First-principles data

We ran PBEsol on Cs2NpBr6 in No. 225 (remark: not the ground state) and found that its unit cell volume is 1324 Å³ and its number of formula units Z is 4.
When Cs3TeO4Cl in No. 215 is calculated with HSE06, the unit cell volume is 277.7 Å³ and the number of formula units Z is 1.
When Mn2NCl in Pm is calculated with PBEsol, the volume of the conventional unit cell (Z = 1) is 53.41 Å³.
We ran vdW-DF-cx on BiInO3 in No. 12 and found that its volume of the conventional unit cell is 301.0 Å³ and its number of formula units Z is 4.
We ran LDA on rhombohedral Sb and found that its volume of the unit cell (hexagonal axes, 6 atoms) is 178.1 Å³.
When Ta3GeSi5 in No. 8 is calculated with PBE, the cell volume is 270.3 Å³ and the number of atoms in the cell is 18.
We ran PBE on Sr2TiRuO6 in No. 87 (remark: doubtful) and found that its volume of the unit cell (Z = 2) is 247.4 Å³ and its volume per atom is 12.37 Å³.
We ran rev-vdW-DF2 on Cd7S2Se5 in No. 160 and found that its unit-cell volume (hexagonal axes, Z = 3) is 1198 Å³.
When CuBe4O5 in P42/mmc is calculated with r2SCAN+U, the unit cell volume (20 atoms) is 151.2 Å³.
We ran r2SCANh on Ag24(NO4)(PO4)7 in No. 197 and found that its unit-cell volume (Z = 2) is 1720 Å³.
We ran HSE06 on ordered CdS0.5Se0.25Te0.25 in No. 160 and found that its cell volume (hexagonal axes) is 687.3 Å³ and its number of atoms in the cell is 24.
We ran revTPSS on HfZrN2 in No. 166 and found that its volume of the unit cell (hexagonal axes) is 141.6 Å³, its number of formula units Z is 3 and its volume per atom is 11.80 Å³.